Computed values

| Crystal | Space group | System | Functional | Remark | Result |
|---|---|---|---|---|---|
| strontium scandium oxide Sr₃Sc₂O₆ | No. 139 | substitutional Mg on the Sc site | r2SCAN with HSE06 band edges | - | acceptor ionization energy (0/−1) 0.70 eV; charge-state transition level (0/−1) under the CBM 3.34 eV |
| zinc metaarsenite (ZnAs₂O₄) | No. 14 | substitutional Cl on the O site, crystallographic site 4e, x/a = 0.01, y/b = 0.23, z/c = 0.81 | r2SCAN+rVV10 with HSE06 band edges | - | charge-state transition level (+1/0) referenced to the VBM 3.15 eV; donor ionization energy (+1/0) 1.70 eV; acceptor ionization energy (0/−1) 3.39 eV; charge-state transition level (0/−1) under the CBM 1.46 eV |
| silver zinc gallium oxide AgZn₂GaO₄ | No. 121 | substitutional Mg on the Ga site | r2SCAN with HSE06 band edges | further charges may be stable | acceptor ionization energy (0/−1) 0.92 eV; charge-state transition level (0/−1) under the CBM 0.73 eV |
| tungsten molybdenum selenide WMoSe₄ | No. 187 | Se vacancy, 2i site at (2/3, 1/3, 0.37) | r2SCAN+rVV10 with HSE06 band edges | - | acceptor ionization energy (0/−1) 0.88 eV; charge-state transition level (0/−1) under the CBM 0.54 eV |
| InSbS₃ | No. 62 | substitutional Te on the Sb site | HSE | further charges may be stable | charge-state transition level (+1/−1) referenced to the VBM 1.48 eV; charge-state transition level (+1/−1) under the CBM 0.67 eV |
| ZrOTe | No. 129 | substitutional F on the Te site | HSE | further charges may be stable | charge-state transition level (+1/0) referenced to the VBM 1.25 eV; donor ionization energy (+1/0) 0.04 eV |
| IGZO (InGaZnO₄) | No. 10 | substitutional Hf on the In site adjacent to substitutional W on the In site, alloy with ordered site occupancy | r²SCAN | Hf_In–W_In(+4) may not be converged | charge-state transition level (+4/+3) referenced to the VBM 1.07 eV |
| Li₄Ca(BO₃)₂ | No. 58 | Ca vacancy | r2SCAN with HSE06 band edges | further charges may be stable | charge-state transition level (−1/−2) referenced to the VBM 2.46 eV; charge-state transition level (−1/−2) under the CBM 4.22 eV |
| 1T-HfS2 | P-3m1 | interstitial H | HSE | - | charge-state transition level (+1/−1) referenced to the VBM 1.73 eV; charge-state transition level (+1/−1) under the CBM 0.13 eV |
| BaAg2O2 | I41/amd | interstitial O | HSE | further charges may be stable | charge-state transition level (0/−2) referenced to the VBM 1.81 eV; charge-state transition level (0/−2) under the CBM 1.25 eV |
| barium strontium titanium oxide Ba₇SrTi₈O₂₄ | No. 107 | O vacancy, on the 8d position, fractional coordinates 0.25, 0, 0.87 | DD-RSH-CAM | further charges may be stable; By its imaginary polar vibration the perfect crystal would distort at 0 K, and these numbers are for the undistorted form | charge-state transition level (+2/+1) referenced to the VBM 3.56 eV |
| Li8TaNb7O24 | R3 | Ta on Nb's site, site 9b at 0.0 0.5 0.28 | HSE | further charges may be stable | charge-state transition level (+4/0) referenced to the VBM 0.98 eV; charge-state transition level (+4/0) under the CBM 4.14 eV |